Simulation summary

Y4Co3Ga16 in P4/mmm, tetragonal was studied in r2SCAN meta-GGA, where its energy above the convex hull equals 0.0 meV atom⁻¹, its atomization energy per atom equals 3.82 eV atom⁻¹, its density of states at the Fermi energy equals 0.16 per eV per atom, its bare electronic specific heat coefficient γ equals 9.0 mJ/(mol K²) and its crystallographic density Dx equals 6.95 g/cm^3.
Within r2SCAN meta-GGA, Hf3Zr13 in Amm2 is found to have an energy above the convex hull of 29 meV atom⁻¹, an atomization energy per atom of 5.80 eV atom⁻¹, a density of states at the Fermi energy of 0.73 per eV per atom, a bare electronic specific heat coefficient γ of 27.4 mJ/(mol K²), a crystallographic density Dx of 7.67 g/cm^3 and a formation energy per atom including spin-orbit coupling of 0.010 eV atom⁻¹.